Calculated properties

a-Se₂₆Si₄₇Te₂₇; r2SCAN+rVV10 (remark: a learned potential made the glass; this method failed its lab check; its conductivities tend to be low); thermal conductivity at 600 K from Allen-Feldman theory 0.160 W m-1 K-1
a-Ti₀.₈₆Ta₀.₁₄O₂.₀₇; r2SCAN+rVV10 (remark: a learned potential made the glass; this method failed its lab check; its conductivities tend to be low); thermal conductivity at 100 K from Allen-Feldman theory 0.476 W m-1 K-1; thermal conductivity at 150 K from Allen-Feldman theory 0.708 W m-1 K-1; thermal conductivity at 200 K from Allen-Feldman theory 0.878 W m-1 K-1; thermal conductivity at 250 K from Allen-Feldman theory 1.00 W m-1 K-1; thermal conductivity at 400 K from Allen-Feldman theory 1.20 W m-1 K-1; thermal conductivity at 500 K from Allen-Feldman theory 1.27 W m-1 K-1
a-Si₀.₇C₀.₁₃H₀.₁₂N₀.₀₅ (2.350 g/cm3); r2SCAN+rVV10 (remark: a learned potential made the glass; this method failed its lab check; its conductivities tend to be low); thermal conductivity at 100 K from Allen-Feldman theory 0.377 W m-1 K-1; thermal conductivity at 150 K from Allen-Feldman theory 0.518 W m-1 K-1; thermal conductivity at 200 K from Allen-Feldman theory 0.604 W m-1 K-1; thermal conductivity at 250 K from Allen-Feldman theory 0.657 W m-1 K-1; thermal conductivity at 400 K from Allen-Feldman theory 0.731 W m-1 K-1; thermal conductivity at 500 K from Allen-Feldman theory 0.752 W m-1 K-1
a-In₀.₇Sn₀.₃O₁.₆₅; r2SCAN+rVV10 (remark: a learned potential made the glass; this method failed its lab check; its conductivities tend to be low); thermal conductivity at 100 K from Allen-Feldman theory 0.419 W m-1 K-1; thermal conductivity at 150 K from Allen-Feldman theory 0.551 W m-1 K-1; thermal conductivity at 200 K from Allen-Feldman theory 0.643 W m-1 K-1; thermal conductivity at 250 K from Allen-Feldman theory 0.705 W m-1 K-1; thermal conductivity at 400 K from Allen-Feldman theory 0.801 W m-1 K-1; thermal conductivity at 500 K from Allen-Feldman theory 0.829 W m-1 K-1
amorphous Sn56Hf23Al21 oxide; r2SCAN+rVV10 (remark: a learned potential made the glass; this method failed its lab check; its conductivities tend to be low); thermal conductivity at 600 K from Allen-Feldman theory 0.938 W m-1 K-1
a-Ge₂₃Se₂₉Te₄₈; r2SCAN+rVV10 (remark: a learned potential made the glass; this method failed its lab check; its conductivities tend to be low); thermal conductivity at 600 K from Allen-Feldman theory 0.124 W m-1 K-1
amorphous Si55Zr25Ti20 oxide; r2SCAN+rVV10 (remark: a learned potential made the glass; this method failed its lab check; its conductivities tend to be low); thermal conductivity at 600 K from Allen-Feldman theory 0.989 W m-1 K-1
a-Zr₀.₃₂Ta₀.₂₇Al₀.₂₆Hf₀.₁₅O₂.₀₀₅; r2SCAN+rVV10 (remark: a learned potential made the glass; this method failed its lab check; its conductivities tend to be low); thermal conductivity at 600 K from Allen-Feldman theory 1.05 W m-1 K-1
a-Al₀.₆Si₀.₄O₁.₇; r2SCAN+rVV10 (remark: a learned potential made the glass; this method failed its lab check; its conductivities tend to be low); thermal conductivity at 600 K from Allen-Feldman theory 1.35 W m-1 K-1
a-Zr₀.₇₇Al₀.₂₃OxNy (N/(N+O) = 0.28); r2SCAN+rVV10 (remark: a learned potential made the glass; this method failed its lab check; its conductivities tend to be low); thermal conductivity at 600 K from Allen-Feldman theory 1.17 W m-1 K-1
a-C₁₇O₈Si₇₅ (2.451 g/cm3); r2SCAN+rVV10 (remark: a learned potential made the glass; this method failed its lab check; its conductivities tend to be low); thermal conductivity at 600 K from Allen-Feldman theory 0.814 W m-1 K-1
a-Si–N (60 at.% Si and 40 at.% N, 2.467 g/cm3); r2SCAN+rVV10 (remark: a learned potential made the glass; this method failed its lab check; its conductivities tend to be low); thermal conductivity at 100 K from Allen-Feldman theory 0.425 W m-1 K-1; thermal conductivity at 150 K from Allen-Feldman theory 0.626 W m-1 K-1; thermal conductivity at 200 K from Allen-Feldman theory 0.760 W m-1 K-1; thermal conductivity at 250 K from Allen-Feldman theory 0.850 W m-1 K-1; thermal conductivity at 400 K from Allen-Feldman theory 0.989 W m-1 K-1; thermal conductivity at 500 K from Allen-Feldman theory 1.03 W m-1 K-1
a-Al₀.₅Ge₀.₅O₁.₇₅; r2SCAN+rVV10 (remark: a learned potential made the glass; this method failed its lab check; its conductivities tend to be low); thermal conductivity at 100 K from Allen-Feldman theory 0.431 W m-1 K-1; thermal conductivity at 150 K from Allen-Feldman theory 0.609 W m-1 K-1; thermal conductivity at 200 K from Allen-Feldman theory 0.735 W m-1 K-1; thermal conductivity at 250 K from Allen-Feldman theory 0.826 W m-1 K-1; thermal conductivity at 400 K from Allen-Feldman theory 0.978 W m-1 K-1; thermal conductivity at 500 K from Allen-Feldman theory 1.03 W m-1 K-1
amorphous Si78Y22 oxynitride with 73% N; r2SCAN+rVV10 (remark: a learned potential made the glass; this method failed its lab check; its conductivities tend to be low); thermal conductivity at 600 K from Allen-Feldman theory 1.23 W m-1 K-1
a-Zr₀.₄₅Sr₀.₃₃Al₀.₁₇La₀.₀₅OxNy (N/(N+O) = 0.38); r2SCAN+rVV10 (remark: a learned potential made the glass; this method failed its lab check; its conductivities tend to be low); thermal conductivity at 600 K from Allen-Feldman theory 0.830 W m-1 K-1
a-B₀.₇N₀.₃ (3.190 g/cm3); r2SCAN+rVV10 (remark: a learned potential made the glass; the glass is under strong stress; this method failed its lab check; its conductivities tend to be low); thermal conductivity at 100 K from Allen-Feldman theory 0.495 W m-1 K-1; thermal conductivity at 150 K from Allen-Feldman theory 0.980 W m-1 K-1; thermal conductivity at 200 K from Allen-Feldman theory 1.47 W m-1 K-1; thermal conductivity at 250 K from Allen-Feldman theory 1.90 W m-1 K-1; thermal conductivity at 400 K from Allen-Feldman theory 2.79 W m-1 K-1; thermal conductivity at 500 K from Allen-Feldman theory 3.12 W m-1 K-1
a-Si₀.₅C₀.₃₆N₀.₁₄ (2.302 g/cm3); r2SCAN+rVV10 (remark: a learned potential made the glass; this method failed its lab check; its conductivities tend to be low); thermal conductivity at 100 K from Allen-Feldman theory 0.407 W m-1 K-1; thermal conductivity at 150 K from Allen-Feldman theory 0.626 W m-1 K-1; thermal conductivity at 200 K from Allen-Feldman theory 0.780 W m-1 K-1; thermal conductivity at 250 K from Allen-Feldman theory 0.886 W m-1 K-1; thermal conductivity at 400 K from Allen-Feldman theory 1.05 W m-1 K-1; thermal conductivity at 500 K from Allen-Feldman theory 1.10 W m-1 K-1
a-Zn₀.₅₇Mg₀.₂Ga₀.₁₄Al₀.₀₉O₁.₁₁₅; r2SCAN+rVV10 (remark: a learned potential made the glass; this method failed its lab check; its conductivities tend to be low); thermal conductivity at 600 K from Allen-Feldman theory 0.942 W m-1 K-1
a-As₃₀Ge₁₁S₁₆Te₄₃; r2SCAN+rVV10 (remark: a learned potential made the glass; this method failed its lab check; its conductivities tend to be low); thermal conductivity at 600 K from Allen-Feldman theory 0.131 W m-1 K-1
a-Si₀.₆₆N₀.₃₄ (3.3 g/cm3); r2SCAN+rVV10 (remark: a learned potential made the glass; the glass is under strong stress; this method failed its lab check; its conductivities tend to be low); thermal conductivity at 100 K from Allen-Feldman theory 0.481 W m-1 K-1; thermal conductivity at 150 K from Allen-Feldman theory 0.717 W m-1 K-1; thermal conductivity at 200 K from Allen-Feldman theory 0.874 W m-1 K-1; thermal conductivity at 250 K from Allen-Feldman theory 0.979 W m-1 K-1; thermal conductivity at 400 K from Allen-Feldman theory 1.14 W m-1 K-1; thermal conductivity at 500 K from Allen-Feldman theory 1.18 W m-1 K-1
amorphous Hf59La22Ti19 oxide; r2SCAN+rVV10 (remark: a learned potential made the glass; this method failed its lab check; its conductivities tend to be low); thermal conductivity at 600 K from Allen-Feldman theory 0.930 W m-1 K-1
a-Hf₀.₇Sr₀.₃O₁.₇; r2SCAN+rVV10 (remark: a learned potential made the glass; this method failed its lab check; its conductivities tend to be low); thermal conductivity at 600 K from Allen-Feldman theory 0.816 W m-1 K-1
amorphous Si57Zr22Mg21 oxynitride with 5% N; r2SCAN+rVV10 (remark: a learned potential made the glass; this method failed its lab check; its conductivities tend to be low); thermal conductivity at 100 K from Allen-Feldman theory 0.433 W m-1 K-1; thermal conductivity at 150 K from Allen-Feldman theory 0.610 W m-1 K-1; thermal conductivity at 200 K from Allen-Feldman theory 0.732 W m-1 K-1; thermal conductivity at 250 K from Allen-Feldman theory 0.819 W m-1 K-1; thermal conductivity at 400 K from Allen-Feldman theory 0.969 W m-1 K-1; thermal conductivity at 500 K from Allen-Feldman theory 1.02 W m-1 K-1
a-Ta₀.₄₈Hf₀.₂₆Al₀.₁₅Nb₀.₁₁O₂.₂₂; r2SCAN+rVV10 (remark: a learned potential made the glass; this method failed its lab check; its conductivities tend to be low); thermal conductivity at 100 K from Allen-Feldman theory 0.358 W m-1 K-1; thermal conductivity at 150 K from Allen-Feldman theory 0.484 W m-1 K-1; thermal conductivity at 200 K from Allen-Feldman theory 0.579 W m-1 K-1; thermal conductivity at 250 K from Allen-Feldman theory 0.649 W m-1 K-1; thermal conductivity at 400 K from Allen-Feldman theory 0.772 W m-1 K-1; thermal conductivity at 500 K from Allen-Feldman theory 0.813 W m-1 K-1